{"compound": "HfAs2O7", "space_group": "P21", "system": "interstitial He", "method": "r2SCAN meta-GGA", "change in the cell's net magnetic moment due to a single helium interstitial [μB]": 0.00}
{"compound": "Ti6Hf2N8Te", "space_group": "Cmmm", "system": "interstitial helium", "method": "r2SCAN meta-GGA", "change in the cell's net magnetic moment due to a single helium interstitial [μB]": 0.00}